First-principles data

formula	functional	remark	result
a-Ta₆₅Ir₂₁Si₁₄	DFT (r2SCAN)	a learned potential made the glass; this method failed its lab check	κ_total(100 K) 1.74 W m-1 K-1; κ_total(150 K) 2.43 W m-1 K-1; κ_total(200 K) 3.09 W m-1 K-1; κ_total(250 K) 3.75 W m-1 K-1; κ_total(400 K) 5.75 W m-1 K-1; κ_total(500 K) 7.11 W m-1 K-1
a-Ti₆₉Al₂₅B₆	DFT (r2SCAN)	a learned potential made the glass; some cells are partly ordered; this method failed its lab check	κ_total(100 K) 1.71 W m-1 K-1; κ_total(150 K) 2.43 W m-1 K-1; κ_total(200 K) 3.07 W m-1 K-1; κ_total(250 K) 3.69 W m-1 K-1; κ_total(400 K) 5.52 W m-1 K-1; κ_total(500 K) 6.75 W m-1 K-1
a-Ti₅₃Zr₄₇	DFT (r2SCAN)	a learned potential made the glass; some cells are partly ordered; this method failed its lab check	κ_total(100 K) 2.01 W m-1 K-1; κ_total(150 K) 2.83 W m-1 K-1; κ_total(200 K) 3.61 W m-1 K-1; κ_total(250 K) 4.38 W m-1 K-1; κ_total(400 K) 6.70 W m-1 K-1; κ_total(500 K) 8.27 W m-1 K-1
a-Cu₆₂Y₃₈	DFT (r2SCAN)	a learned potential made the glass; this method failed its lab check	κ_total(600 K) 10.9 W m-1 K-1
a-W₆₂Ta₂₇Ni₁₁	DFT (r2SCAN)	a learned potential made the glass; some cells are partly ordered; this method failed its lab check	κ_total(100 K) 2.24 W m-1 K-1; κ_total(150 K) 3.18 W m-1 K-1; κ_total(200 K) 4.08 W m-1 K-1; κ_total(250 K) 4.96 W m-1 K-1; κ_total(400 K) 7.60 W m-1 K-1; κ_total(500 K) 9.37 W m-1 K-1
a-C₃₀Ta₇₀	DFT (r2SCAN)	a learned potential made the glass; this method failed its lab check	κ_total(600 K) 8.09 W m-1 K-1
a-Zr₇₅Ti₁₈Si₇	DFT (r2SCAN)	a learned potential made the glass; some cells are partly ordered; this method failed its lab check	κ_total(600 K) 9.95 W m-1 K-1
non-crystalline W₇₂Y₁₅N₁₃	DFT (r2SCAN)	a learned potential made the glass; the alloy has partly unmixed; this method failed its lab check	κ_total(100 K) 1.64 W m-1 K-1; κ_total(150 K) 2.31 W m-1 K-1; κ_total(200 K) 2.97 W m-1 K-1; κ_total(250 K) 3.61 W m-1 K-1; κ_total(400 K) 5.58 W m-1 K-1; κ_total(500 K) 6.92 W m-1 K-1